ordered Mg₀.₅Zn₀.₅O in No. 156, +1.5% uniaxial strain parallel to [0001] by GGA-PBEsol → wavenumber of the lowest-lying optical phonon at the Brillouin zone centre (negative if imaginary) 129.1 cm-1, average lattice thermal conductivity at room temperature 42.10 W/(m·K), basal-plane (⊥ c) lattice thermal conductivity at room temperature 47.20 W/(m·K), lattice contribution to the c-axis thermal conductivity at room temperature 31.89 W/(m·K), directionally averaged lattice thermal conductivity at room temperature without isotope scattering 45.75 W/(m·K)
NaN₃ (sodium nitride) in No. 166, under 6 GPa pressure by PET-OMat-S (machine-learned potential) → wavenumber of the lowest-lying optical phonon at the Brillouin zone centre (negative if imaginary) 142.9 cm-1